- Mn1 O5 V2 (Cmcm): r²SCAN+U volumetric mass density 4.30 g/cm^3, energy relative to the most stable decomposition products 24 meV/atom
- Ba2 Co1 Fe1 O6 (Fm3̄m): DFT-PBEsol volumetric mass density 6.891 g/cm^3, avg. NN distance r_NN 2.090 angstrom, lattice parameter along the a axis 7.764 angstrom, average distance from the Fe site to its 6 nearest neighbors 1.921 angstrom
- Cr4 Se8 Zr1 (P3̄m1): DFT-PBEsol volumetric mass density 6.123 g/cm^3, avg. NN distance r_NN 2.512 angstrom, lattice parameter along the a axis 7.093 angstrom, lattice parameter c 5.795 angstrom, average distance from the Zr site to its 8 nearest neighbors 2.729 angstrom
- Cu2 In2 Mg1 S5 (C222₁): DFT-r2SCAN volumetric mass density 4.18 g/cm^3, energy relative to the most stable decomposition products 12 meV/atom, E_coh 3.74 eV per atom
- B5 Be1 Zr3 (P2/m): DFT-r2SCAN volumetric mass density 5.79 g/cm^3, energy relative to the most stable decomposition products 5 meV/atom, E_coh 6.70 eV per atom, total DOS at the Fermi energy 0.18 per eV per atom
- Co2 Sn3 (P6₃/mmc): DFT-r2SCAN volumetric mass density 8.588 g/cm^3, avg. NN distance r_NN 2.551 angstrom, lattice parameter along the a axis 4.093 angstrom, lattice parameter c 12.64 angstrom, average distance from the Co site to its 8 nearest neighbors 2.627 angstrom
- CsCu2I3 (Cmcm): r²SCAN+rVV10 volumetric mass density 5.23 g/cm^3 [expt.: density = 5.01 g/cm³ (single crystal)]
- amorphous Ti60Ta35Al5 oxide: r²SCAN+rVV10 (remark: a learned potential made the glass) gravimetric density 5.550 g/cm^3, modulus of elasticity 105.455 GPa, cation coordination number (mean) 5.616, average bond length d_avg 1.945 angstrom, formation energy E_f -3.178 eV per atom
- Al3 Mg1 Sb3 Te3 Zn2 (Cm): DFT-PBEsol volumetric mass density 4.615 g/cm^3, avg. NN distance r_NN 2.648 angstrom, lattice parameter along the a axis 7.562 angstrom, unit-cell parameter b 13.11 angstrom, lattice parameter c 7.576 angstrom, conventional unit cell angle β 109.4 °
- Co-Fe-B-Ta glass (29 at.% Fe, 24 at.% B and 13 at.% Ta, balance Co): DFT-r2SCAN (remark: a learned potential made the glass) specific mass 9.68 g/cm^3
- amorphous Hf65Al28Zr7 oxide: r²SCAN+rVV10 (remark: a learned potential made the glass) gravimetric density 7.755 g/cm^3, modulus of elasticity 150.590 GPa, cation coordination number (mean) 5.925, average bond length d_avg 2.043 angstrom, formation energy E_f -3.584 eV per atom
- Au2 Si2 Y5 (Cmce): DFT-r2SCAN volumetric mass density 6.84 g/cm^3, energy relative to the most stable decomposition products 34 meV/atom, E_coh 4.93 eV per atom, total DOS at the Fermi energy 0.71 per eV per atom
- LiMg2GaTe4 (I-42m): DFT-r2SCAN volumetric mass density 4.11 g/cm^3, energy relative to the most stable decomposition products 10 meV/atom, E_coh 3.01 eV per atom
- S2 Sn1 Tl2 (P3̄m1): r²SCAN+rVV10 volumetric mass density 7.14 g/cm^3, E_coh 3.29 eV per atom, total DOS at the Fermi energy 0.045 per eV per atom
- Hf2 La1 N4 (Pnma): DFT-r2SCAN volumetric mass density 9.76 g/cm^3, energy relative to the most stable decomposition products 184 meV/atom, E_coh 6.70 eV per atom, total DOS at the Fermi energy 0.45 per eV per atom
- Mg2 O12 Si5 (C222): DFT-r2SCAN volumetric mass density 2.41 g/cm^3, energy relative to the most stable decomposition products 72 meV/atom, E_coh 6.18 eV per atom